Simulation summary

Task: estimate the PBE result for B82 Ni2In.
Answer: volume of the conventional unit cell (6 atoms) 84.95 Å³

Task: estimate the SevenNet-0 (machine-learned potential) result for tetragonal KLi2AuO2 (space group I4mm).
Answer: volume of the conventional unit cell 182.2 Å³, number of atoms in the cell 12 and volume per atom 15.19 Å³

Q: What does r2SCAN give for tetragonal Hf4NiAs (space group I422)?
A: The volume of the conventional unit cell (12 atoms) is 220.9 Å³.

Q: What does PBEsol give for tetragonal MgHfSb (space group P4/nmm)?
A: The volume of the conventional unit cell is 133.5 Å³ and the number of formula units Z is 2.

Q: What does r2SCAN give for Ag2VPO6 (space group C2/m)?
A: The volume of the conventional unit cell (40 atoms) is 488.1 Å³.

Task: estimate the PBEsol result for tetragonal ZnRhCo2C (space group P4/mmm).
Answer: volume of the conventional unit cell 54.57 Å³ and number of atoms in the cell 5

Task: estimate the MACE-MPA-0 (machine-learned potential) result for tetragonal ordered HgS0.8Te0.2 (space group I-4).
Answer: volume of the conventional unit cell (20 atoms) 580.1 Å³ and volume per atom 29.00 Å³

Task: estimate the r2SCAN result for Ag2PdO2 (space group Immm).
Answer: volume of the conventional unit cell 136.2 Å³ and number of atoms in the cell 10

Task: estimate the r2SCAN result for tetragonal Zr2Pt2GaAs (space group I-42d).
Answer: volume of the conventional unit cell (24 atoms) 472.8 Å³

Q: What does r2SCAN give for AgCu24Ti3Mo4Se32 (space group I-42m)?
A: The volume of the conventional unit cell is 2781 Å³, the number of formula units Z is 2 and the volume per atom is 21.73 Å³.

Task: estimate the SevenNet-0 (machine-learned potential) result for Gd2Pt5Si2 (space group P4/mmm).
Answer: volume of the conventional unit cell 158.3 Å³, number of formula units Z 1 and volume per atom 17.59 Å³

Q: What does OFR2 give for tetragonal MnAl (space group P4/mmm)?
A: The volume of the conventional unit cell is 25.86 Å³ and the number of formula units Z is 1.